First-principles data

formula  symmetry  method  remark  result
wolfram  No. 223  r2SCAN meta-GGA  -  cell volume 129.1 Å³; number of atoms in the cell 8
Ge1 Mo1 Si3 Ti3  No. 6  GGA-PBEsol  -  cell volume 116.9 Å³; number of formula units Z 1
Ag2Cu2Al  Immm  GGA-PBE  -  cell volume (Z = 2) 149.7 Å³
magnesium copper silicide MgCu4Si2  No. 166  r2SCAN meta-GGA  -  cell volume (hexagonal axes, Z = 3) 290.0 Å³; volume per atom 13.81 Å³
Al3 Hf1 Ir3 Mg3 Zr2  No. 44  r2SCAN meta-GGA  -  cell volume 395.3 Å³; number of atoms in the cell 24; volume per atom 16.47 Å³
lithium beryllium germanide LiBeGe  No. 216  GGA-PBEsol  -  cell volume (12 atoms) 162.8 Å³
CmBr2F  R3m  r²SCAN+rVV10  -  cell volume (hexagonal axes) 302.6 Å³; number of atoms in the cell 12
Cr2RhPt  Cmmm  r2SCAN meta-GGA  not the ground state; doubtful  cell volume (8 atoms) 103.6 Å³
Ag2Cd  P63/mmc  GGA-PBEsol  -  cell volume (Z = 8) 450.0 Å³
tin silicide Sn7Si5  No. 8  PET-OMat-S (machine-learned potential)  -  cell volume 766.5 Å³; number of atoms in the cell 24; volume per atom 31.94 Å³
SrSiF6·2H2O  C2/m  r2SCAN meta-GGA  -  cell volume 281.7 Å³; number of formula units Z 2
vanadium manganese osmium germanide VMnOsGe  No. 216  r2SCAN meta-GGA  -  cell volume (Z = 4) 203.4 Å³
C2 Si1 Ti1  No. 160  optB88-vdW  -  cell volume (hexagonal axes) 144.6 Å³; number of formula units Z 3; volume per atom 12.05 Å³
LaPtP  P63/mmc  r2SCAN meta-GGA  -  cell volume (Z = 4) 254.5 Å³
cesium aluminum sulfide CsAlS2  No. 93  GGA-PBE  -  cell volume 498.1 Å³; number of formula units Z 4
diarsenic pentaselenide  No. 43  r²SCAN+rVV10  -  cell volume 1714 Å³; number of formula units Z 8; volume per atom 30.61 Å³
CsCoMnF6  C2/m  r²SCAN+U  -  cell volume (36 atoms) 569.2 Å³
V-Mn-Fe compound V5MnFe4  No. 123  CHGNet 0.3.0 (machine-learned potential)  -  cell volume 119.5 Å³; number of atoms in the cell 10; volume per atom 11.95 Å³
scandium thallium indium selenide Sc3Tl2InSe6  No. 12  r²SCAN+rVV10  -  cell volume 610.7 Å³; number of atoms in the cell 24; volume per atom 25.45 Å³
WSi4As2P4  P-6m2  rev-vdW-DF2  -  cell volume 222.0 Å³; number of atoms in the cell 11
K-Na-Au-Bi compound KNa3Au2Bi2  No. 6  r²SCAN+rVV10  -  cell volume 225.0 Å³; number of formula units Z 1
sodium lithium bismuth oxide Na2LiBiO4  No. 187  revPBE  -  cell volume (8 atoms) 122.1 Å³
Ba-Pt-Al compound Ba2PtAl2  No. 166  optB88-vdW  -  cell volume (hexagonal axes) 503.4 Å³; number of formula units Z 3
lutetium cobalt carbide LuCoC2  No. 38  BEEF-vdW  -  cell volume 92.64 Å³; number of formula units Z 2
RuPt4Ni3Si4  Pm  GGA-PBEsol  -  cell volume (12 atoms) 153.0 Å³
hcp metallic silver  -  HSE06 hybrid DFT  -  cell volume (2 atoms) 35.59 Å³
Mg2HfRh4In  P4/mmm  PET-OMat-S (machine-learned potential)  -  cell volume 128.6 Å³; number of atoms in the cell 8; volume per atom 16.07 Å³
silver gold oxide AgAu3O4  No. 2  MACE-MPA-0 (machine-learned potential)  -  cell volume 263.5 Å³; number of formula units Z 2
Au-Zn compound Au5Zn3  No. 123  r2SCAN meta-GGA  -  cell volume (Z = 1) 128.9 Å³
Os4Pt5  I4/mmm  r2SCAN meta-GGA  -  cell volume (18 atoms) 265.4 Å³
cesium hexachloroosmate(IV)  No. 225  r²SCAN+rVV10  -  cell volume 1038 Å³; number of atoms in the cell 36
potassium mercury oxide K6Hg3O  No. 12  SevenNet-l3i5 (machine-learned potential)  -  cell volume 796.1 Å³; number of formula units Z 2; volume per atom 39.81 Å³